LiI(110) deposited on AlInAs2(100) [zincblende (110)], fit 2 was studied in r2SCAN+rVV10, where its W_sep equals 0.719 J m-2, its shortest film–substrate distance equals 2.78 Å and its interfacial dipole shift equals -0.981 eV.

Within r2SCAN+rVV10, W(110) deposited on N-terminated TaN(11−21) (ε-TaN type) is found to have a W_sep of 3.87 J m-2, a work of adhesion Wad (at most 2γ_metal) of 3.87 J m-2, a contact angle of 90.6 degrees and an equilibrium interface separation deq of 1.18 Å.

Ta5Ge3(101) deposited on SrPd2(111) was studied in r2SCAN+rVV10, where its W_sep equals 2.72 J m-2, its shortest film–substrate distance equals 2.43 Å and its ΔΦ (film relative to the substrate) equals 1.09 eV.

Pm-3n W(100) on Pm-3n Nb3Pt(100) was studied in r2SCAN+rVV10, where its W_sep equals 6.74 J m-2, its shortest film–substrate distance equals 2.52 Å and its ΔΦ (film relative to the substrate) equals 1.11 eV.

Ag(111) deposited on S-terminated 211 MAX-type Ti2SC(0001) was studied in r2SCAN+rVV10, where its W_sep equals 1.52 J m-2, its work of adhesion Wad (at most 2γ_metal) equals 1.52 J m-2, its contact angle equals 77 degrees and its equilibrium interface separation deq equals 2.41 Å.

Within r2SCAN+rVV10, Ti3AlC2(0001) deposited on cubic PbTiO3(100) (remark: this method failed a lab check: work of separation) is found to have a W_sep of 3.41 J m-2.

Within r2SCAN+rVV10, P63mc ZnO(11-20) on F-43m ZnS(100) is found to have a W_sep of 1.41 J m-2, a shortest film–substrate distance of 1.92 Å and an interfacial dipole shift of 0.408 eV.

Within r2SCAN+rVV10, CsPbCl3(110) deposited on CuGaS2(101) is found to have a W_sep of 0.542 J m-2, a shortest film–substrate distance of 2.28 Å and an interfacial dipole shift of -1.02 eV.